According to PBEsol+DMFT, PdAu in Pmmn, #59 has a Sommerfeld coefficient γ of 1.576 mJ/(mol K²).
At the PBEsol+DMFT level, Mn6CN2 in P-31m (at 15 GPa) shows a Sommerfeld coefficient γ of 92.97 mJ/(mol K²).
According to PBEsol+DMFT, Fe2NiSe4 in C2/m, #12 (-0.75% (001) biaxial strain) has a Sommerfeld coefficient γ of 114.03 mJ/(mol K²).
At the r2SCAN+rVV10 level, silicon lanthanum titanium oxide glass (La/(Si+La+Ti) = 0.4, Ti/(Si+La+Ti) = 0.06) (remark: a learned potential made the glass) shows a vibrational entropy at 300 K of 2.24 k_B per atom and a vibrational zero-point energy of 82.9 meV/atom.
According to r²SCAN, Y2CaO4 in Pnma, #62 has a vibrational entropy at 50 K of 7.7 J/(mol K), a vibrational entropy at 100 K of 35.0 J/(mol K), a vibrational entropy at 200 K of 98.0 J/(mol K), a vibrational entropy at 298 K of 151.2 J/(mol K), a vibrational entropy at 600 K of 261.1 J/(mol K) and a vibrational entropy at 1000 K of 347.2 J/(mol K).
According to r²SCAN, BiHf7 in I4/mmm, #139 has an energy above hull (E_hull) of 57 meV/atom, a crystal binding energy relative to isolated atoms of 5.87 eV atom⁻¹, a DOS at EF of 0.92 per eV per atom, a γ_bare of 17.36 mJ/(mol K²), a density of 13.4 g cm⁻³ and a formation energy with SOC of -0.009 eV atom⁻¹.
According to PBEsol+DMFT, Co4TiGe3 in I4/mmm, #139 (-2.4% (001) biaxial strain) has a Sommerfeld coefficient γ of 40.736 mJ/(mol K²).
At the r²SCAN level, Co2Fe5 in I4/mmm, #139 shows an energy above hull (E_hull) of 0.0 meV/atom, a crystal binding energy relative to isolated atoms of 4.83 eV atom⁻¹, a DOS at EF of 0.35 per eV per atom, a γ_bare of 5.67 mJ/(mol K²) and a density of 8.20 g cm⁻³.
At the r²SCAN level, La3Ca2Sb3O14 in R-3m, #166 shows a Cv (T = 50 K) of 66 J/(mol K), a Cv (T = 100 K) of 180 J/(mol K), a Cv (T = 200 K) of 348 J/(mol K), a Cv (T = 298 K) of 431 J/(mol K), a Cv (T = 600 K) of 513 J/(mol K) and a Cv (T = 1000 K) of 535 J/(mol K).
At the r²SCAN level, Fe3TiC in Pm-3m, #221 shows an energy above hull (E_hull) of 348 meV/atom, a crystal binding energy relative to isolated atoms of 5.30 eV atom⁻¹, a DOS at EF of 0.45 per eV per atom, a γ_bare of 5.35 mJ/(mol K²) and a density of 6.73 g cm⁻³.
According to PBEsol+DMFT, the (001) surface of FeRh2Al8 in Immm (5.3 Å film) (remark: not the ground state) has a Sommerfeld coefficient γ of 12.75 mJ/(mol K²).
At the r²SCAN level, Sn5Mg2 in Pmmn, #59 shows an energy above hull (E_hull) of 155 meV/atom, a crystal binding energy relative to isolated atoms of 2.77 eV atom⁻¹, a DOS at EF of 0.43 per eV per atom, a γ_bare of 7.00 mJ/(mol K²), a density of 5.93 g cm⁻³ and a formation energy with SOC of 0.045 eV atom⁻¹.
At the r²SCAN level, CuRuMg4La2 in Amm2, #38 shows an energy above hull (E_hull) of 4 meV/atom, a crystal binding energy relative to isolated atoms of 3.30 eV atom⁻¹, a DOS at EF of 0.72 per eV per atom, a γ_bare of 13.60 mJ/(mol K²) and a density of 4.80 g cm⁻³.
At the PBEsol+DMFT level, NbMo2O6 in P42/mnm (+1.5% biaxial strain in the (100) plane) shows a Sommerfeld coefficient γ of 12.375 mJ/(mol K²).
At the r2SCAN+rVV10 level, amorphous Ga7Se93 (remark: a learned potential made the glass) shows a vibrational entropy at 300 K of 5.29 k_B per atom and a vibrational zero-point energy of 24.6 meV/atom.
According to r²SCAN, Y2Ni4ZnSn3 in P-4m2 has an energy above hull (E_hull) of 47 meV/atom, a crystal binding energy relative to isolated atoms of 4.29 eV atom⁻¹, a DOS at EF of 0.63 per eV per atom, a γ_bare of 14.9 mJ/(mol K²), a density of 7.57 g cm⁻³ and a formation energy with SOC of -0.475 eV atom⁻¹.
According to r2SCAN+rVV10, germanium tellurium oxide glass (Ge0.46Te0.54O2) (remark: a learned potential made the glass) has a vibrational entropy at 300 K of 2.60 k_B per atom and a vibrational zero-point energy of 69.6 meV/atom.
At the r²SCAN level, Ga2AgY3 in P4/mmm, #123 shows an energy above hull (E_hull) of 75 meV/atom, a crystal binding energy relative to isolated atoms of 4.03 eV atom⁻¹, a DOS at EF of 0.64 per eV per atom, a γ_bare of 9.12 mJ/(mol K²) and a density of 6.15 g cm⁻³.
At the r2SCAN+rVV10 level, InEuAs in P4/nmm, #129 shows an energy above hull (E_hull) of 0.0 meV/atom, a crystal binding energy relative to isolated atoms of 3.71 eV atom⁻¹, a DOS at EF of 0.63 per eV per atom, a γ_bare of 4.44 mJ/(mol K²) and a density of 6.91 g cm⁻³.
According to r²SCAN, Rh3Co3Mo2 in Amm2, #38 has an energy above hull (E_hull) of 85 meV/atom, a crystal binding energy relative to isolated atoms of 5.28 eV atom⁻¹, a DOS at EF of 0.73 per eV per atom, a γ_bare of 13.68 mJ/(mol K²) and a density of 10.83 g cm⁻³.
According to harmonic phonons in HSE06 (as a correction to r2SCAN's), SnCdAsP in I2_12_12_1, #24 has a HSE06 vibrational entropy S_vib at 298 K of 142.4 J/(mol K), a CV (298 K, harmonic, HSE06) of 92.8 J/(mol K), an upper edge divided by lower edge of the lowest-frequency gap in the HSE06 phonon spectrum (set to 1 without a gap) of 1.09, an ω_max(Γ) (HSE06, no LO-TO splitting) of 332 cm-1, a HSE06 imaginary soft-mode frequency (most negative value, 0 if none) of 0 cm-1 and a wavenumber of the lowest-lying q = 0 optical phonon at the HSE06 level (negative for an unstable mode) of 55 cm-1.
According to r2SCAN+rVV10, RuKP in P4/nmm, #129 has an energy above hull (E_hull) of 0.0 meV/atom, a crystal binding energy relative to isolated atoms of 4.36 eV atom⁻¹, a DOS at EF of 0.34 per eV per atom, a γ_bare of 2.40 mJ/(mol K²) and a density of 3.50 g cm⁻³.
At the PBEsol+DMFT level, Al2PtPd5 in I4/mmm, #139 shows a Sommerfeld coefficient γ of 12.088 mJ/(mol K²).
At the r²SCAN level, CuGaSiSe4 in I-4 shows a Cv (T = 50 K) of 56.0 J/(mol K), a Cv (T = 100 K) of 107.1 J/(mol K), a Cv (T = 200 K) of 147.7 J/(mol K), a Cv (T = 298 K) of 161.0 J/(mol K), a Cv (T = 600 K) of 170.8 J/(mol K) and a Cv (T = 1000 K) of 172.9 J/(mol K).